Simulation summary

PSI3 (P21/m)
functional: r2SCAN+D4
unit cell volume: 427.7 Å³
number of atoms in the cell: 10

AlCaRbTe3 (Cmcm)
functional: r2SCAN+rVV10
unit cell volume: 851.8 Å³
number of formula units Z: 4

Cd3MgS2Se2 (R3m)
functional: PBEsol
unit cell volume (hexagonal axes): 622.1 Å³
number of atoms in the cell: 24
volume per atom: 25.92 Å³

AlGa3Ge2Rb4Si2 (Imm2)
functional: PET-MAD-S 1.6+D3(BJ) (machine-learned potential)
unit cell volume (24 atoms): 697.9 Å³
volume per atom: 29.08 Å³